BaPt in P63/mmc by PET-OMat-S (machine-learned potential) -> formation energy -0.74 eV per atom
C14H16O3S in P-1 by r²SCAN+rVV10 -> formation energy -0.23 eV per atom
orthorhombic CoPt3Ni2 in Cmmm, no. 65 by WC (remark: doubtful: it includes the strain energy of another functional's geometry) -> formation energy -0.08 eV per atom
rutile FeF2 in P42/mnm by PBE0 -> formation energy -2.61 eV per atom [experiment: formation enthalpy = -711.3 kJ/mol (298 K)]
NaF2 in Pnnm by r²SCAN+rVV10 -> formation energy -1.98 eV per atom
monoclinic Sn3Ge4 in C2/m, no. 12 by MACE-MPA-0 (machine-learned potential) -> formation energy 0.05 eV per atom
hexagonal lithium nitride in P6/mmm, no. 191 by PET-OMAD-S (machine-learned potential) -> formation energy -0.42 eV per atom [experiment: formation enthalpy = -164 kJ/mol]
monoclinic Ba5BiSbO2 in Cm, no. 8 by SevenNet-0+D3(BJ) (machine-learned potential) -> formation energy -1.71 eV per atom
CsCl-type LaAg by DFT (PBEsol) -> formation energy -0.23 eV per atom
tetragonal AgCu2I2Br2 in P-42m, no. 111, 2/2 superlattice by PET-MAD-S 1.6 (machine-learned potential) -> formation energy -0.45 eV per atom
CsLiMgS2 in I-4m2 by DFT-LDA -> formation energy -1.51 eV per atom
triclinic Yb2VF8 in P-1, no. 2 by r²SCAN+U -> formation energy -3.89 eV per atom
Sr3TlBi2 in Immm by r²SCAN+rVV10 -> formation energy -0.95 eV per atom
orthorhombic Ag2CrSe2F in Pmmn, no. 59 by r2SCAN meta-GGA -> formation energy -0.77 eV per atom
cubic CrTi3N4 in Pm-3m, no. 221 by r2SCAN meta-GGA -> formation energy -1.65 eV per atom
Ba3(AsO4)2 in R-3m by r²SCAN+rVV10 -> formation energy -2.59 eV per atom [experiment: formation enthalpy = -3421.7 kJ/mol (298.15 K)]